{"compound": "Al₃GaIn₃N₁₂SbSnZn₃", "space_group": "P1", "method": "r²SCAN+rVV10", "unit cell volume [Å³]": 304.1, "number of formula units Z": 1, "volume per atom [Å³]": 12.67}
{"compound": "InN₃O₆Tl₂", "space_group": "C2", "method": "vdW-DF", "unit cell volume [Å³]": 445.0, "number of atoms in the cell": 24}
{"compound": "ordered Zr₀.₅Ti₀.₅Se₁.₅Te₀.₅", "space_group": "Cm", "method": "rev-vdW-DF2", "unit cell volume (12 atoms) [Å³]": 295.8}
{"compound": "Mo", "space_group": "Fm3̄m", "method": "PET-OMat-S (machine-learned potential)", "unit cell volume (4 atoms) [Å³]": 63.87}
{"compound": "GeO₄Ti", "space_group": "P4̄2₁m", "method": "rigid-ion Morse (force field)", "unit cell volume [Å³]": 119.1, "number of formula units Z": 2, "volume per atom [Å³]": 9.921}
{"compound": "In₃STe₂", "space_group": "P3̄m1", "method": "r²SCAN", "unit cell volume [Å³]": 166.0, "number of formula units Z": 1}
{"compound": "Br₂ISc", "space_group": "C2/m", "method": "HSE06+D3", "unit cell volume (Z = 4) [Å³]": 556.6}
{"compound": "C₂HfNb", "space_group": "P4/mmm", "method": "r²SCAN", "unit cell volume (4 atoms) [Å³]": 47.27}
{"compound": "CuIr₃Rh", "space_group": "Cm", "method": "PET-OMat-S (machine-learned potential)", "unit cell volume (10 atoms) [Å³]": 139.4}
{"compound": "β-Bi₂O₃", "method": "r²SCAN", "unit cell volume [Å³]": 347.4, "number of formula units Z": 4}
{"compound": "O₆SiV₂", "space_group": "P2₁/c", "method": "r²SCAN+U", "unit cell volume [Å³]": 430.2, "number of formula units Z": 4, "volume per atom [Å³]": 11.95}
{"compound": "Cs2Y2NpSe6", "space_group": "C2/m", "method": "r²SCAN+rVV10", "unit cell volume [Å³]": 759.9, "number of atoms in the cell": 22}
{"compound": "Sn₂Ta", "space_group": "P6₂22", "method": "MACE-MPA-0 (machine-learned potential)", "unit cell volume (Z = 3) [Å³]": 186.3}
{"compound": "YCuS2", "space_group": "Pnma", "method": "r²SCAN", "unit cell volume [Å³]": 331.7, "number of atoms in the cell": 16}
{"compound": "AgTeTl", "space_group": "Pnma", "method": "r²SCAN", "unit cell volume (12 atoms) [Å³]": 342.1, "volume per atom [Å³]": 28.51}
{"compound": "Ga₄O₈Sn", "space_group": "C2/m", "method": "HSE", "unit cell volume [Å³]": 300.6, "number of formula units Z": 2, "volume per atom [Å³]": 11.56}